First-principles data

At the r2SCAN level, HfTa2C2 (R-3m) shows a resistivity ρ at 300 K of 12 μΩ-cm. Measurements on unstrained Li (bcc, Im-3m) find a resistivity of 8.55 μΩ cm (273 K). According to r2SCAN, bcc lithium (-0.75% equibiaxial strain in (111)) has a resistivity ρ at 300 K of 10 μΩ-cm.